Computed values

CaNi3In2 (space group P6/mmm)
functional: PBEsol+DMFT
electronic heat capacity coefficient: 6.882 mJ/(mol K²)